With DD-RSH-CAM, we obtain for a Hf<sub>Zn</sub> center in ZnTe (F-43m, #216) a zero-phonon energy for electron capture at a centre of charge +2 of 1.65 eV, a lattice reorganization energy λ (e⁻ capture, initial q = +2) of 0.16 eV, an average phonon energy for electron capture in charge state +2 of 20 meV, a lower bound on the electron–phonon coupling strength (Huang–Rhys S) for electron capture at defect charge +2 of 8.1, a classical electron capture barrier for charge state +2 of 3.38 eV and an E<sub>em</sub> (radiative e⁻ capture, initial charge +2) of 1.49 eV.
With r2SCAN+rVV10 with HSE06 band edges, we obtain for Li on In's site in LiInSe2 (Pna21) a zero-phonon energy for electron capture at a centre of charge -1 of 1.22 eV, a lattice reorganization energy λ (e⁻ capture, initial q = -1) of 0.70 eV, an average phonon energy for electron capture in charge state -1 of 24 meV, a lower bound on the electron–phonon coupling strength (Huang–Rhys S) for electron capture at defect charge -1 of 29.2, a classical electron capture barrier for charge state -1 of 0.10 eV and an E<sub>em</sub> (radiative e⁻ capture, initial charge -1) of 0.52 eV.
Calculations on a V<sub>Y</sub> center in YInO<sub>3</sub> (P6<sub>3</sub>cm, #185) (Wyckoff site 4b, x = 1/3, y = 2/3, z = 0.04) with r2SCAN with HSE06 band edges yield a zero-phonon energy for electron capture at a centre of charge -2 of 1.77 eV, an average phonon energy for electron capture in charge state -2 of 46 meV and a classical electron capture barrier for charge state -2 of 0.14 eV.
Calculations on a Ba<sub>i</sub> center in orthorhombic Ba<sub>2</sub>SiO<sub>4</sub> (Pnma, #62) with r2SCAN with HSE06 band edges (remark: further charges may be stable) yield a ZPL (h⁺ capture at q = +1) of 4.89 eV, a relaxation energy for hole capture in charge state +1 of 1.06 eV, an E<sub>em</sub> (radiative h⁺ capture, initial charge +1) of 3.83 eV and a FWHM at 300 K of the luminescence from hole capture by a centre of charge +1 of 0.60 eV.
Calculations on a F<sub>i</sub> center in NaVO<sub>2</sub>F<sub>2</sub> (P2<sub>1</sub>, #4) with r2SCAN with HSE06 band edges yield a zero-phonon energy for electron capture at a centre of charge 0 of 2.28 eV and a classical electron capture barrier for charge state 0 of 0.03 eV.
Calculations on a N<sub>S</sub> center in Cu<sub>2</sub>Al<sub>2</sub>Se<sub>3</sub>S (C2, #5) with r2SCAN with HSE06 band edges (remark: further charges may be stable) yield a zero-phonon energy for electron capture at a centre of charge 0 of 1.90 eV, a lattice reorganization energy λ (e⁻ capture, initial q = 0) of 0.14 eV, an E<sub>em</sub> (radiative e⁻ capture, initial charge 0) of 1.76 eV and a PL band width W(300 K) for electron capture by the 0 state of 0.20 eV.
With r2SCAN with HSE06 band edges, we obtain for As on Al's site in chalcopyrite GaAlAs2 (I-42d) (remark: further charges may be stable) a zero-phonon energy for electron capture at a centre of charge +1 of 1.16 eV, a lattice reorganization energy λ (e⁻ capture, initial q = +1) of 0.16 eV, an average phonon energy for electron capture in charge state +1 of 27 meV, a lower bound on the electron–phonon coupling strength (Huang–Rhys S) for electron capture at defect charge +1 of 5.8, a classical electron capture barrier for charge state +1 of 1.55 eV and an E<sub>em</sub> (radiative e⁻ capture, initial charge +1) of 1.00 eV.
With r2SCAN with HSE06 band edges, we obtain for a Mg<sub>La</sub> center in KNaLaNbO<sub>5</sub> (P4/nmm, #129) (remark: further charges may be stable) a zero-phonon energy for electron capture at a centre of charge 0 of 3.46 eV, a lattice reorganization energy λ (e⁻ capture, initial q = 0) of 1.61 eV, an average phonon energy for electron capture in charge state 0 of 52 meV, a lower bound on the electron–phonon coupling strength (Huang–Rhys S) for electron capture at defect charge 0 of 31.2, a classical electron capture barrier for charge state 0 of 0.53 eV and an E<sub>em</sub> (radiative e⁻ capture, initial charge 0) of 1.85 eV.
With r2SCAN with HSE06 band edges, we obtain for a V<sub>Al</sub> center in monoclinic AlNbO<sub>4</sub> (remark: further charges may be stable) a zero-phonon energy for electron capture at a centre of charge -2 of 2.70 eV, a lattice reorganization energy λ (e⁻ capture, initial q = -2) of 1.15 eV, an average phonon energy for electron capture in charge state -2 of 66 meV, a lower bound on the electron–phonon coupling strength (Huang–Rhys S) for electron capture at defect charge -2 of 17.5, a classical electron capture barrier for charge state -2 of 0.52 eV and an E<sub>em</sub> (radiative e⁻ capture, initial charge -2) of 1.54 eV.
Calculations on a V<sub>Ag</sub> center in Ag<sub>2</sub>InAlO<sub>4</sub> (P-3m1, #164) with r2SCAN with HSE06 band edges (remark: further charges may be stable) yield a zero-phonon energy for electron capture at a centre of charge 0 of 1.78 eV, a lattice reorganization energy λ (e⁻ capture, initial q = 0) of 0.73 eV, an average phonon energy for electron capture in charge state 0 of 63 meV, a lower bound on the electron–phonon coupling strength (Huang–Rhys S) for electron capture at defect charge 0 of 11.6, a classical electron capture barrier for charge state 0 of 0.38 eV and an E<sub>em</sub> (radiative e⁻ capture, initial charge 0) of 1.05 eV.
Calculations on a Mn<sub>Al</sub> center in Al<sub>5</sub>As<sub>3</sub>S<sub>3</sub> (Pmm2, #25) (2h position, fractional coordinates 0.5, 0.18, 0.5) with r2SCAN with HSE06 band edges yield a zero-phonon energy for electron capture at a centre of charge 0 of 1.51 eV, a lattice reorganization energy λ (e⁻ capture, initial q = 0) of 0.22 eV, an average phonon energy for electron capture in charge state 0 of 40 meV and an E<sub>em</sub> (radiative e⁻ capture, initial charge 0) of 1.30 eV.
Calculations on a N<sub>O</sub> center in rhombohedral BaTiO<sub>3</sub> with r2SCAN with HSE06 band edges yield a zero-phonon energy for electron capture at a centre of charge 0 of 2.31 eV, a lattice reorganization energy λ (e⁻ capture, initial q = 0) of 1.02 eV, an average phonon energy for electron capture in charge state 0 of 57 meV, a lower bound on the electron–phonon coupling strength (Huang–Rhys S) for electron capture at defect charge 0 of 17.9, a classical electron capture barrier for charge state 0 of 0.40 eV and an E<sub>em</sub> (radiative e⁻ capture, initial charge 0) of 1.29 eV.
With r2SCAN with HSE06 band edges, we obtain for a Si<sub>N</sub> center in sinoite (Si<sub>2</sub>ON<sub>2</sub>) (remark: further charges may be stable) a zero-phonon energy for electron capture at a centre of charge 0 of 3.45 eV, a lattice reorganization energy λ (e⁻ capture, initial q = 0) of 1.04 eV, an average phonon energy for electron capture in charge state 0 of 71 meV, a lower bound on the electron–phonon coupling strength (Huang–Rhys S) for electron capture at defect charge 0 of 14.7 and an E<sub>em</sub> (radiative e⁻ capture, initial charge 0) of 2.41 eV.
With r2SCAN+rVV10 with HSE06 band edges, we obtain for S vacancy in Sr6SeS5 (C2/m) (site 4g at 0 0.33 0) (remark: further charges may be stable) a zero-phonon energy for electron capture at a centre of charge +2 of 1.78 eV, a lattice reorganization energy λ (e⁻ capture, initial q = +2) of 0.52 eV, an average phonon energy for electron capture in charge state +2 of 21 meV, a lower bound on the electron–phonon coupling strength (Huang–Rhys S) for electron capture at defect charge +2 of 24.4, a classical electron capture barrier for charge state +2 of 0.78 eV and an E<sub>em</sub> (radiative e⁻ capture, initial charge +2) of 1.27 eV.
Calculations on F on O's site in Y2MoO3(SeO3)3 (P-1) (site 2i at 0.08 0.6 0.38) with r2SCAN with HSE06 band edges yield a ZPL (h⁺ capture at q = 0) of 3.01 eV, a relaxation energy for hole capture in charge state 0 of 1.36 eV, a mean phonon energy of the q → q + 1 hole-capture transition with q = 0 of 55 meV, a Huang–Rhys factor S (lower bound, hole capture, q = 0) of 24.8, a classical energy barrier for hole capture by multiphonon emission at charge 0 of 0.50 eV and an E<sub>em</sub> (radiative h⁺ capture, initial charge 0) of 1.65 eV.
With r2SCAN with HSE06 band edges, we obtain for a V<sub>C</sub> center in 8H-SiC (P6<sub>3</sub>mc, #186) (Wyckoff site 2b, x = 1/3, y = 2/3, z = 0.22) a ZPL (h⁺ capture at q = +1) of 1.67 eV, a relaxation energy for hole capture in charge state +1 of 0.55 eV, a mean phonon energy of the q → q + 1 hole-capture transition with q = +1 of 67 meV, a Huang–Rhys factor S (lower bound, hole capture, q = +1) of 8.2, a classical energy barrier for hole capture by multiphonon emission at charge +1 of 0.57 eV and an E<sub>em</sub> (radiative h⁺ capture, initial charge +1) of 1.12 eV.
With r2SCAN with HSE06 band edges, we obtain for a Co<sub>La</sub> center in La<sub>3</sub>AgSiS<sub>7</sub> (P6<sub>3</sub>, #173) (remark: further charges may be stable) a ZPL (h⁺ capture at q = -2) of 2.01 eV, a relaxation energy for hole capture in charge state -2 of 0.58 eV, a mean phonon energy of the q → q + 1 hole-capture transition with q = -2 of 20 meV, a Huang–Rhys factor S (lower bound, hole capture, q = -2) of 29.1, a classical energy barrier for hole capture by multiphonon emission at charge -2 of 0.89 eV and an E<sub>em</sub> (radiative h⁺ capture, initial charge -2) of 1.44 eV.
Calculations on Zn on Se's site in MgZnSe2 (P-4m2) with DD-RSH-CAM (remark: further charges may be stable) yield a ZPL (h⁺ capture at q = +1) of 2.20 eV, a relaxation energy for hole capture in charge state +1 of 0.78 eV, an E<sub>em</sub> (radiative h⁺ capture, initial charge +1) of 1.42 eV and a FWHM at 300 K of the luminescence from hole capture by a centre of charge +1 of 0.49 eV.
With r2SCAN+rVV10 with HSE06 band edges, we obtain for a Cu<sub>i</sub> center in BiI<sub>3</sub> (P-31m, #162) a zero-phonon energy for electron capture at a centre of charge +2 of 2.31 eV, a lattice reorganization energy λ (e⁻ capture, initial q = +2) of 0.37 eV, an average phonon energy for electron capture in charge state +2 of 12 meV, a lower bound on the electron–phonon coupling strength (Huang–Rhys S) for electron capture at defect charge +2 of 31.2, a classical electron capture barrier for charge state +2 of 2.53 eV and an E<sub>em</sub> (radiative e⁻ capture, initial charge +2) of 1.94 eV.
Calculations on a V<sub>Fe</sub> center in dzharkenite (FeSe<sub>2</sub>) with r2SCAN with HSE06 band edges (remark: further charges may be stable) yield a ZPL (h⁺ capture at q = +3) of 0.80 eV, a relaxation energy for hole capture in charge state +3 of 0.48 eV, a mean phonon energy of the q → q + 1 hole-capture transition with q = +3 of 24 meV, a Huang–Rhys factor S (lower bound, hole capture, q = +3) of 19.6 and a classical energy barrier for hole capture by multiphonon emission at charge +3 of 0.05 eV.
With r2SCAN+rVV10 with HSE06 band edges, we obtain for a Ge<sub>Mg</sub> center in Cu<sub>2</sub>MgGeTe<sub>4</sub> (I-42m, #121) (remark: further charges may be stable) a zero-phonon energy for electron capture at a centre of charge +1 of 0.50 eV, a lattice reorganization energy λ (e⁻ capture, initial q = +1) of 0.17 eV, an average phonon energy for electron capture in charge state +1 of 15 meV, a lower bound on the electron–phonon coupling strength (Huang–Rhys S) for electron capture at defect charge +1 of 11.6, a classical electron capture barrier for charge state +1 of 0.16 eV and an E<sub>em</sub> (radiative e⁻ capture, initial charge +1) of 0.33 eV.
Calculations on a F<sub>Te</sub> center in BeTe (F-43m, #216) with r2SCAN with HSE06 band edges yield a ZPL (h⁺ capture at q = 0) of 1.80 eV, a relaxation energy for hole capture in charge state 0 of 0.40 eV, a mean phonon energy of the q → q + 1 hole-capture transition with q = 0 of 41 meV, a Huang–Rhys factor S (lower bound, hole capture, q = 0) of 9.8, a classical energy barrier for hole capture by multiphonon emission at charge 0 of 1.22 eV and an E<sub>em</sub> (radiative h⁺ capture, initial charge 0) of 1.40 eV.
With r2SCAN with HSE06 band edges, we obtain for Li on Be's site in K2Na4Be2O5 (P42/mnm) (remark: further charges may be stable) a zero-phonon energy for electron capture at a centre of charge 0 of 2.31 eV, a lattice reorganization energy λ (e⁻ capture, initial q = 0) of 0.90 eV, an average phonon energy for electron capture in charge state 0 of 60 meV, a lower bound on the electron–phonon coupling strength (Huang–Rhys S) for electron capture at defect charge 0 of 15.1, a classical electron capture barrier for charge state 0 of 0.55 eV and an E<sub>em</sub> (radiative e⁻ capture, initial charge 0) of 1.41 eV.
Calculations on interstitial P in Ga5P3Se3 (Pmm2) with r2SCAN with HSE06 band edges (remark: further charges may be stable) yield a ZPL (h⁺ capture at q = 0) of 0.86 eV and a relaxation energy for hole capture in charge state 0 of 0.93 eV.
With r2SCAN with HSE06 band edges, we obtain for a V<sub>O</sub> center in Sr<sub>2</sub>Bi<sub>2</sub>O<sub>2</sub>Se<sub>3</sub> (C2/m, #12) (remark: further charges may be stable) a zero-phonon energy for electron capture at a centre of charge +2 of 0.87 eV, a lattice reorganization energy λ (e⁻ capture, initial q = +2) of 0.73 eV, an average phonon energy for electron capture in charge state +2 of 11 meV, a lower bound on the electron–phonon coupling strength (Huang–Rhys S) for electron capture at defect charge +2 of 65.8 and a classical electron capture barrier for charge state +2 of 0.01 eV.
Calculations on N on O's site in K2Pb(SO4)2 (R-3m) (site 6c at 0 0 0.33) with r2SCAN with HSE06 band edges yield a zero-phonon energy for electron capture at a centre of charge 0 of 3.97 eV, a lattice reorganization energy λ (e⁻ capture, initial q = 0) of 1.75 eV, an average phonon energy for electron capture in charge state 0 of 69 meV, a classical electron capture barrier for charge state 0 of 0.71 eV, an E<sub>em</sub> (radiative e⁻ capture, initial charge 0) of 2.23 eV and a PL band width W(300 K) for electron capture by the 0 state of 0.88 eV.
Calculations on O vacancy in SrGeO3 (P-1) (site 2i at 0.04 0.41 0.4) with r2SCAN with HSE06 band edges (remark: further charges may be stable) yield a zero-phonon energy for electron capture at a centre of charge +2 of 2.66 eV and a classical electron capture barrier for charge state +2 of 0.04 eV.
With r2SCAN with HSE06 band edges, we obtain for Ta on Al's site in Al7BN8 (Cm) (site 4b at 0.34 0.24 0.17) a ZPL (h⁺ capture at q = +1) of 3.23 eV and a mean phonon energy of the q → q + 1 hole-capture transition with q = +1 of 85 meV.
Calculations on a C<sub>S</sub> center in zinc-blende ZnS (F-43m, #216) with HSE06 yield a ZPL (h⁺ capture at q = -2) of 2.03 eV, a relaxation energy for hole capture in charge state -2 of 0.49 eV, a mean phonon energy of the q → q + 1 hole-capture transition with q = -2 of 37 meV, a Huang–Rhys factor S (lower bound, hole capture, q = -2) of 13.2, a classical energy barrier for hole capture by multiphonon emission at charge -2 of 1.23 eV and an E<sub>em</sub> (radiative h⁺ capture, initial charge -2) of 1.55 eV.
With r2SCAN with HSE06 band edges, we obtain for a F<sub>i</sub> center in alpha-PbO2-type MgF<sub>2</sub> a zero-phonon energy for electron capture at a centre of charge 0 of 6.53 eV, a lattice reorganization energy λ (e⁻ capture, initial q = 0) of 2.73 eV, an average phonon energy for electron capture in charge state 0 of 56 meV, a lower bound on the electron–phonon coupling strength (Huang–Rhys S) for electron capture at defect charge 0 of 48.9, a classical electron capture barrier for charge state 0 of 1.33 eV and an E<sub>em</sub> (radiative e⁻ capture, initial charge 0) of 3.80 eV.
With r2SCAN with HSE06 band edges, we obtain for F on O's site in M'-LuTaO4 (P2/c) (site 4g at 0.25 0.08 0.59) a ZPL (h⁺ capture at q = 0) of 4.49 eV, a relaxation energy for hole capture in charge state 0 of 0.91 eV, a mean phonon energy of the q → q + 1 hole-capture transition with q = 0 of 74 meV, a Huang–Rhys factor S (lower bound, hole capture, q = 0) of 12.2, a classical energy barrier for hole capture by multiphonon emission at charge 0 of 3.52 eV and an E<sub>em</sub> (radiative h⁺ capture, initial charge 0) of 3.58 eV.
Calculations on a V<sub>O</sub> center in Zr<sub>3</sub>GeO<sub>8</sub> (I-42m, #121) (atomic position 8i: 0.21, 0.21, 0.41) with r2SCAN with HSE06 band edges (remark: further charges may be stable) yield a zero-phonon energy for electron capture at a centre of charge +1 of 3.22 eV, a lattice reorganization energy λ (e⁻ capture, initial q = +1) of 1.22 eV, an average phonon energy for electron capture in charge state +1 of 54 meV, a lower bound on the electron–phonon coupling strength (Huang–Rhys S) for electron capture at defect charge +1 of 22.8, a classical electron capture barrier for charge state +1 of 0.82 eV and an E<sub>em</sub> (radiative e⁻ capture, initial charge +1) of 2.00 eV.